DFT results

monoclinic Se1 Te1 Zr1 (C2/m), -0.8% uniaxial strain along [100] / r2SCAN+rVV10 / electronic density of states near the Fermi level (within about 0.2 eV) 0.080 states/eV per atom / ΔE vs. the undeformed cell 0.159 meV/atom / uniaxial stress (tension positive) -0.247 GPa
tetragonal In2 Pd1 Pt1 Ti2 Zn2 (P-4m2) / DFT (PBEsol) / electronic density of states near the Fermi level (within about 0.2 eV) 0.514 states/eV per atom
tetragonal Au2 La1 Si2 (I4/mmm) / vdW-DF2 / electronic density of states near the Fermi level (within about 0.2 eV) 0.343 states/eV per atom
Sc4PtPd2Zn (R-3m) / HISS+SOC / electronic density of states near the Fermi level (within about 0.2 eV) 0.442 states/eV per atom
orthorhombic Ga5 N4 Sb1 (Imm2), on the lattice of Ga5N4As / DFT (PBEsol) / electronic density of states near the Fermi level (within about 0.2 eV) 0.167 states/eV per atom
V4Fe4Co (I4/mmm) / DFT (r2SCAN) (remark: doubtful) / electronic density of states near the Fermi level (within about 0.2 eV) 0.663 states/eV per atom / spin polarisation of the electronic states near the Fermi level -50.58 % / largest atomic spin magnetic moment 2.060 Bohr magnetons
monoclinic S2 Se2 V5 (C2/m), +3.6% biaxial strain in the (001) plane, other dimensions held / TASK / electronic density of states near the Fermi level (within about 0.2 eV) 0.696 states/eV per atom
tetragonal Cu3 Ni2 Pd2 Ti1 (P4mm), on the lattice of MnNi2Pd2Cu3 / r2SCAN-L / electronic density of states near the Fermi level (within about 0.2 eV) 0.305 states/eV per atom
ScNb2Mn3 (P4/mmm) / HSE12s (remark: doubtful: the run may have ended in a false, metastable or unconverged electronic or spin state) / electronic density of states near the Fermi level (within about 0.2 eV) 0.430 states/eV per atom / spin polarisation of the electronic states near the Fermi level -45.01 % / largest atomic spin magnetic moment 4.357 Bohr magnetons
cubic In1 Pd1 Ti6 (Pm-3) / DFT (PBEsol) (remark: doubtful: the average over energy may be far from the value at the Fermi level itself, and can even change the other way) / electronic density of states near the Fermi level (within about 0.2 eV) 1.277 states/eV per atom
MnCu4Al5 (P4/mmm), -2.25% biaxial strain in the (100) plane / DFT (r2SCAN) / electronic density of states near the Fermi level (within about 0.2 eV) 0.295 states/eV per atom / spin polarisation of the electronic states near the Fermi level -2.03 % / largest atomic spin magnetic moment 2.323 Bohr magnetons
tetragonal Ag4 Cu1 Zn4 (I4/mmm) / DFT (LDA) / electronic density of states near the Fermi level (within about 0.2 eV) 0.270 states/eV per atom
cubic Al1 Zn7 (Fm-3m) / r2SCAN+SOC / electronic density of states near the Fermi level (within about 0.2 eV) 0.261 states/eV per atom
tetragonal Al5 Co2 Hf1 (I4/mmm) / DFT (r2SCAN) / electronic density of states near the Fermi level (within about 0.2 eV) 0.409 states/eV per atom
tetragonal C1 Hf1 N2 Ta2 (I4mm) / DFT (r2SCAN) / electronic density of states near the Fermi level (within about 0.2 eV) 0.257 states/eV per atom / ħω_p (directional average) 7.690 eV / ħω_p,ab 9.312 eV / free-carrier plasma energy in the c direction 1.995 eV / ρ_0λ averaged over transport directions 8.400 10⁻¹⁶ Ω m² / ρλ perpendicular to the c-axis 5.768 10⁻¹⁶ Ω m²
monoclinic Ca3 Sr2 Zn2 (C2/m) / r2SCAN+D3(BJ)-ATM / electronic density of states near the Fermi level (within about 0.2 eV) 1.074 states/eV per atom